First-principles data

At the r2SCAN+SOC level, TiPtCuAl (F-43m) shows a cell volume of 228.0 Å³, a number of atoms in the cell of 16 and a volume per atom of 14.25 Å³.